formula; space group; method; result
Tl2MnBr4Cl2; I4/mmm; r2SCAN+U+rVV10; "energy above the convex hull 84 meV per atom; volumetric mass density 5.72 g/cm^3; ΔH_f (incl. SOC) -0.896 eV per atom"
TlZnAsSe3; P21/m; r2SCAN+rVV10; "energy above the convex hull 51 meV per atom; cohesive energy E_c 2.95 eV per atom; volumetric mass density 6.25 g/cm^3; ΔH_f (incl. SOC) -0.390 eV per atom"